{"formula": "BaAg2S2", "sg": "P-3m1", "case": "Cl on S's site, in the growth that favours it most", "xc": "r2SCAN with HSE06 band edges", "formation energy with Fermi level at valence band top (charge +1) [eV]": -0.14, "formation energy with Fermi level at valence band top (charge 0) [eV]": 1.81}
{"formula": "ordered NiSe1.5S0.5", "case": "neutral selenium-on-nickel antisite (Se_Ni) (next to 2 S and 4 Se) in a sheet, 36-atom supercell, referenced to the pure elements", "xc": "PET-OMat-S (machine-learned potential)", "formation energy [eV]": 1.60}
{"formula": "magnesium indium oxide MgIn2O4", "sg": "P4122, #91", "xc": "DFT-r2SCAN", "formation energy [eV per atom]": -2.15}
{"formula": "Li4InAsO6", "sg": "C2, #5", "case": "nitrogen replacing oxygen (N_O), Wyckoff position 4c at (0.22, 0.3, 0.73)", "xc": "r2SCAN with HSE06 band edges", "transition level above valence band (+1/0) [eV]": 1.18, "transition level below conduction band (+1/0) [eV]": 3.71, "transition level above valence band (0/-1) [eV]": 2.37, "transition level below conduction band (0/-1) [eV]": 2.52}
{"formula": "zinc-blende Si0.5Ge0.5", "case": "germanium divacancy (Va_Ge–Va_Ge), chemically ordered alloy", "xc": "DFT-HSE06", "remark": "v_Ge–v_Ge(-2) can rearrange into a lower defect; a lower state of v_Ge–v_Ge(-2) may be missing", "net spin moment (charge -2) [μB]": 0}
{"formula": "ZrTaRu2 intermetallic", "sg": "Fm-3m, #225", "xc": "MACE-MPA-0 (machine-learned potential)", "lowest optical phonon at the zone centre (negative if imaginary) [cm⁻¹]": 101.4}
{"formula": "CaNiP2O7", "sg": "P-1, #2", "case": "at T = 300 K", "xc": "r2SCAN+U", "lattice thermal conductivity [W/(m K)]": 2.2, "isotopically pure lattice thermal conductivity [W/(m K)]": 2.2, "lattice thermal conductivity in 100 nm grains [W/(m K)]": 2.0, "lattice thermal diffusivity [mm²/s]": 0.91, "isochoric heat capacity [MJ/(m³ K)]": 2.42, "heat capacity weighted anharmonic linewidth percent of frequency": 3.2}
{"formula": "SnCGeSi5", "sg": "Pmm2, #25", "case": "+2.25% shear deformation between [001] and [010]", "xc": "DFT-r2SCAN", "remark": "without LO-TO splitting", "highest zone-center phonon [cm⁻¹]": 672}
{"formula": "Ag2MnGeS4", "sg": "I-42m", "xc": "DFT-r2SCAN", "mean Bader charge (Ag) [e]": 0.44, "mean Bader charge (Mn) [e]": 1.24, "mean Bader charge (Ge) [e]": 1.43, "mean Bader charge (S) [e]": -0.89}
{"formula": "Cu2In intermetallic", "sg": "C2/c, #15", "case": "under biaxial strain of +2.4% in the (010) plane", "xc": "MS-B86bl", "calculated band gap [eV]": 0.00}
{"formula": "AgW(PO4)2", "sg": "C2/m, #12", "xc": "r2SCAN+U shifted to the HSE06 gap", "refractive index at long wavelengths": 1.88, "electronic permittivity": 3.54, "refractive index at 589 nm": 1.97, "birefringence at long wavelengths": 0.035, "birefringence at 589 nm": 0.092, "onset of direct absorption at 1 per μm [eV]": 1.91}
{"formula": "Cr(BF4)2", "sg": "C2/m, #12", "xc": "r2SCAN+U+rVV10", "density [g/cm³]": 3.00}